Simulation summary

When Al substituting for Ti in 1T-TiTe2 (space group P-3m1) (1 in 9) is calculated with rVV10, the DOS near E$_F$ (about ±0.4 eV) is 0.532 states/eV per atom.

We ran DFT (r2SCAN) on hexagonal Y$_4$SnGeN$_2$ (space group P$\bar{6}$m2, no. 187) and found that its second-order elastic constant C$_{11}$ is 176 GPa, its second-order elastic constant C$_{12}$ is 57.2 GPa, its second-order elastic constant C$_{13}$ is 69.0 GPa, its second-order elastic constant C$_{33}$ is 200 GPa and its second-order elastic constant C$_{44}$ is 67.6 GPa.

When Rb3 S8 Sc3 U1 (space group R-3m) is calculated with r²SCAN+rVV10, the absolute value of eQV_zz/h at the scandium nucleus is 3.28 MHz and the highest nuclear quadrupole resonance frequency of scandium is 0.675 MHz.

When Cr on Cu's site in Cu2HgSiTeS3 (space group Cm) (in the growth that favours it most) is calculated with r²SCAN with HSE06 band edges, the formation energy in the +2 charge state with the Fermi level at the valence band maximum is 0.66 eV, the formation energy in the +1 charge state with the Fermi level at the valence band maximum is 0.37 eV, the formation energy in the 0 charge state with the Fermi level at the valence band maximum is 1.32 eV and the formation energy in the -1 charge state with the Fermi level at the valence band maximum is 2.39 eV.